Within DFT (r2SCAN), Zn2NCl [I-42d] is found to have a conduction-band effective mass of 0.25 mₑ. Within hybrid DFT (HSE06), La4Pd3PtBi4 [P-43m] (remark: doubtful: the gap is so narrow that the bands may be inverted) is found to have a conduction-band effective mass of 0.12 mₑ. Within DFT (r2SCAN), Cs2K2B10O17 [C2/c] is found to have a conduction-band effective mass of 0.62 mₑ. Within DFT (r2SCAN), BGe2As [I-42d] is found to have a conduction-band effective mass of 0.28 mₑ. Within DFT (r2SCAN), marcasite-type RuTe2 [Pnnm] is found to have a conduction-band effective mass of 0.77 mₑ. Within r2SCAN+rVV10, KSbH2Br8 [P-1] is found to have a conduction-band effective mass of 1.10 mₑ. Within r2SCAN+rVV10, C11H8ClN5O7 [P-1] is found to have a conduction-band effective mass of 4.20 mₑ. AgTaO2(SeO3) [Pbcm] was studied in DFT (r2SCAN), where its conduction-band effective mass equals 1.00 mₑ. Within DFT (r2SCAN), Cd5ZnS5Se [P3m1] is found to have a conduction-band effective mass of 0.15 mₑ. Within hybrid DFT (HSE06), SrPb3O4 [I4mm] is found to have a conduction-band effective mass of 0.41 mₑ. CsLa(CO3)2 [C2/c] was studied in DFT (r2SCAN), where its conduction-band effective mass equals 2.70 mₑ. Within r2SCAN+rVV10, C22H32N2O11 [P1] is found to have a conduction-band effective mass of 6.90 mₑ. Cs2RuZnC6N6 [Fm-3m] was studied in TASK, where its conduction-band effective mass equals 1.57 mₑ. Fr2KScBr2Cl4 [I4/mmm] was studied in r2SCAN+SOC (remark: doubtful), where its conduction-band effective mass equals 2.64 mₑ. Within r2SCAN+D3(BJ), CS2 [Pnma] (remark: doubtful) is found to have a conduction-band effective mass of 1.47 mₑ. Rb2TlBr5 [I4mm] was studied in r2SCAN+rVV10, where its conduction-band effective mass equals 0.44 mₑ. Within DFT (r2SCAN), MgGa2TiO6 [R3] is found to have a conduction-band effective mass of 4.50 mₑ. monoclinic CBr4 [C2/c] (8 GPa) was studied in rVV10, where its conduction-band effective mass equals 1.44 mₑ. Within r2SCAN+rVV10, Ca2SbBr [C2/c] is found to have a conduction-band effective mass of 0.43 mₑ. C16H16N2S4 [P-1] was studied in DFT (r2SCAN) (remark: doubtful), where its conduction-band effective mass equals 3.91 mₑ. Within r2SCAN+rVV10, BaCuBr3 [P2_1/c] is found to have a conduction-band effective mass of 0.43 mₑ. Cd2Zn2TeS3 [Cm] was studied in DFT (PBEsol), where its conduction-band effective mass equals 0.10 mₑ. Within DFT (r2SCAN), CuCrTiS4 [Pnma] is found to have a conduction-band effective mass of 2.90 mₑ. MgFeSiO4 [Pnma] was studied in r2SCAN+U, where its conduction-band effective mass equals 0.55 mₑ.